| compound | symmetry | system | theory | result | measured |
|---|---|---|---|---|---|
| LaRu2Zn3 | P6/mmm | - | PBEsol+DMFT | γ 10.944 mJ/(mol K²) | - |
| Ba2CaRuO6 | Fm-3m | - | r²SCAN | energy above the convex hull 0.0 meV per atom; crystal binding energy relative to isolated atoms 5.38 eV atom⁻¹; N(E_F) 0.60 per eV per atom; γ_band 14.2 mJ/(mol K²); density 5.85 g cm⁻³ | - |
| tetragonal Sr₂PtCuN | #123 | - | r²SCAN | energy above the convex hull 84 meV per atom; crystal binding energy relative to isolated atoms 4.20 eV atom⁻¹; N(E_F) 0.21 per eV per atom; γ_band 2.45 mJ/(mol K²); density 7.26 g cm⁻³; formation energy E_f calculated with spin–orbit coupling (SOC) -0.570 eV atom⁻¹ | - |
| In2Se | Pnnm | - | r2SCAN+rVV10 | energy above the convex hull 124 meV per atom; crystal binding energy relative to isolated atoms 2.98 eV atom⁻¹; N(E_F) 0.33 per eV per atom; γ_band 2.34 mJ/(mol K²); density 6.15 g cm⁻³ | In2Se (phase not stated): density = 6.17 g/cm³ |
| Mn₃N | - | thin film exposing the (112̄0) face, about 8 Å thick, with Re for the outermost Mn | PBEsol+DMFT | γ 11.284 mJ/(mol K²) | - |
| monoclinic Bi₃InMo₂O₁₂ | #15 | - | r²SCAN | phonon entropy at 50 K 49 J/(mol K); phonon entropy at 100 K 142 J/(mol K); phonon entropy at 200 K 310 J/(mol K); phonon entropy at 298 K 439 J/(mol K); phonon entropy at 600 K 711 J/(mol K); phonon entropy at 1000 K 931 J/(mol K) | - |
| Hf2IrPt | Cmcm | - | r²SCAN | energy above the convex hull 66 meV per atom; crystal binding energy relative to isolated atoms 7.45 eV atom⁻¹; N(E_F) 0.49 per eV per atom; γ_band 4.60 mJ/(mol K²); density 16.87 g cm⁻³; formation energy E_f calculated with spin–orbit coupling (SOC) -1.065 eV atom⁻¹ | - |
| orthorhombic AlRuGa | #63 | - | PBEsol+DMFT | γ 1.044 mJ/(mol K²) | - |
| triclinic Sr₆MnIn(BO₃)₆ | #2 | - | r2SCAN+U | phonon entropy at 50 K 38 J/(mol K); phonon entropy at 100 K 154 J/(mol K); phonon entropy at 200 K 394 J/(mol K); phonon entropy at 298 K 589 J/(mol K); phonon entropy at 600 K 1024 J/(mol K); phonon entropy at 1000 K 1395 J/(mol K) | - |
| Ti2AlC | R-3m | - | r²SCAN | phonon entropy at 50 K 2.0 J/(mol K); phonon entropy at 100 K 14.0 J/(mol K); phonon entropy at 200 K 46.0 J/(mol K); phonon entropy at 298 K 74.4 J/(mol K); phonon entropy at 600 K 134.8 J/(mol K); phonon entropy at 1000 K 183.6 J/(mol K) | - |
| orthorhombic Nb₂VAlN₂ | #44 | - | PBEsol+DMFT | γ 12.828 mJ/(mol K²) | - |
| monoclinic NiSbAs | #14 | - | PBEsol+DMFT | γ 3.468 mJ/(mol K²) | - |
| orthorhombic AuSnIrSe₃ | #63 | - | r²SCAN | energy above the convex hull 116 meV per atom; crystal binding energy relative to isolated atoms 3.84 eV atom⁻¹; N(E_F) 0.42 per eV per atom; γ_band 6.00 mJ/(mol K²); density 8.87 g cm⁻³; formation energy E_f calculated with spin–orbit coupling (SOC) -0.268 eV atom⁻¹ | - |
| orthorhombic Zn₂SiO₅ | #44 | - | r²SCAN | isochoric heat capacity C_V at T = 50 K 25.6 J/(mol K); isochoric heat capacity C_V at T = 100 K 63.2 J/(mol K); isochoric heat capacity C_V at T = 200 K 111.2 J/(mol K); isochoric heat capacity C_V at T = 298 K 140.0 J/(mol K); isochoric heat capacity C_V at T = 600 K 178.4 J/(mol K); isochoric heat capacity C_V at T = 1000 K 191.2 J/(mol K) | - |
| TlScSe2 | R-3m | - | r2SCAN+rVV10 | isochoric heat capacity C_V at T = 50 K 45.2 J/(mol K); isochoric heat capacity C_V at T = 100 K 74.8 J/(mol K); isochoric heat capacity C_V at T = 200 K 92.0 J/(mol K); isochoric heat capacity C_V at T = 298 K 96.0 J/(mol K); isochoric heat capacity C_V at T = 600 K 98.8 J/(mol K); isochoric heat capacity C_V at T = 1000 K 99.6 J/(mol K) | - |
| orthorhombic ScZr₂Ru | #44 | - | r²SCAN | energy above the convex hull 37 meV per atom; crystal binding energy relative to isolated atoms 5.77 eV atom⁻¹; N(E_F) 0.64 per eV per atom; γ_band 6.04 mJ/(mol K²); density 6.76 g cm⁻³ | - |
| trigonal LaTiSbO₆ | #149 | - | r²SCAN | isochoric heat capacity C_V at T = 50 K 29.7 J/(mol K); isochoric heat capacity C_V at T = 100 K 69.3 J/(mol K); isochoric heat capacity C_V at T = 200 K 133.2 J/(mol K); isochoric heat capacity C_V at T = 298 K 170.1 J/(mol K); isochoric heat capacity C_V at T = 600 K 207.9 J/(mol K); isochoric heat capacity C_V at T = 1000 K 217.8 J/(mol K) | - |
| orthorhombic Ti₃VRu₂Si₄ | #38 | +3% uniaxial strain along [010], other dimensions held | PBEsol+DMFT | γ 35.46 mJ/(mol K²) | - |
| hexagonal YScAl₆ | #187 | - | r²SCAN | energy above the convex hull 47 meV per atom; crystal binding energy relative to isolated atoms 4.14 eV atom⁻¹; N(E_F) 0.39 per eV per atom; γ_band 7.36 mJ/(mol K²); density 3.33 g cm⁻³ | - |
| V3Cr3Pd2 | R32 | - | PBEsol+DMFT | γ 61.400 mJ/(mol K²) | - |
| tetragonal NbNiRhZn | #119 | - | r²SCAN | energy above the convex hull 30 meV per atom; crystal binding energy relative to isolated atoms 4.90 eV atom⁻¹; N(E_F) 0.33 per eV per atom; γ_band 3.16 mJ/(mol K²); density 9.67 g cm⁻³ | - |
| orthorhombic HfTi₂Sn | #63 | - | r²SCAN | energy above the convex hull 11 meV per atom; crystal binding energy relative to isolated atoms 5.07 eV atom⁻¹; N(E_F) 0.51 per eV per atom; γ_band 4.84 mJ/(mol K²); density 8.26 g cm⁻³; formation energy E_f calculated with spin–orbit coupling (SOC) -0.325 eV atom⁻¹ | - |
| orthorhombic Fe₅Ni₃ | #65 | - | r²SCAN | energy above the convex hull 37 meV per atom; crystal binding energy relative to isolated atoms 4.71 eV atom⁻¹; N(E_F) 0.65 per eV per atom; γ_band 12.32 mJ/(mol K²); density 8.26 g cm⁻³ | - |
| tetragonal PdAuSb | #107 | - | r²SCAN | energy above the convex hull 133 meV per atom; crystal binding energy relative to isolated atoms 3.51 eV atom⁻¹; N(E_F) 0.35 per eV per atom; γ_band 2.49 mJ/(mol K²); density 12.54 g cm⁻³; formation energy E_f calculated with spin–orbit coupling (SOC) -0.145 eV atom⁻¹ | - |
| orthorhombic MnWPtNi | #47 | - | PBEsol+DMFT | γ 22.552 mJ/(mol K²) | - |
| monoclinic Zr₂Mo₄Zn₃C₃ | #15 | - | r²SCAN | energy above the convex hull 24 meV per atom; crystal binding energy relative to isolated atoms 5.47 eV atom⁻¹; N(E_F) 0.47 per eV per atom; γ_band 13.3 mJ/(mol K²); density 7.92 g cm⁻³ | - |
| BaLaPt2As2 | P-3m1 | - | r²SCAN | energy above the convex hull 0.0 meV per atom; crystal binding energy relative to isolated atoms 5.17 eV atom⁻¹; N(E_F) 0.22 per eV per atom; γ_band 3.06 mJ/(mol K²); density 9.28 g cm⁻³; formation energy E_f calculated with spin–orbit coupling (SOC) -1.306 eV atom⁻¹ | - |
| rhombohedral Ba₂NiCuIn₆ | #166 | - | r²SCAN | energy above the convex hull 122 meV per atom; crystal binding energy relative to isolated atoms 3.05 eV atom⁻¹; N(E_F) 0.38 per eV per atom; γ_band 9.0 mJ/(mol K²); density 6.71 g cm⁻³ | - |
| tetragonal LuCr₄Al₈ | #139 | - | r²SCAN | energy above the convex hull 8 meV per atom; crystal binding energy relative to isolated atoms 3.90 eV atom⁻¹; N(E_F) 0.30 per eV per atom; γ_band 9.2 mJ/(mol K²); density 4.79 g cm⁻³ | - |
| chromium diphosphide (CrP2) | - | thin film exposing the (100) face, about 7 Å thick, with Mo for the outermost Cr | PBEsol+DMFT | γ 2.889 mJ/(mol K²) | - |
| tetragonal Co₄Ga₃Pb | #123 | on the lattice of Co4Ga3Ge | PBEsol+DMFT | γ 21.080 mJ/(mol K²) | - |
| monoclinic La₃ZnSn₃ | #12 | - | r²SCAN | energy above the convex hull 48 meV per atom; crystal binding energy relative to isolated atoms 4.10 eV atom⁻¹; N(E_F) 0.61 per eV per atom; γ_band 10.08 mJ/(mol K²); density 6.78 g cm⁻³; formation energy E_f calculated with spin–orbit coupling (SOC) -0.811 eV atom⁻¹ | - |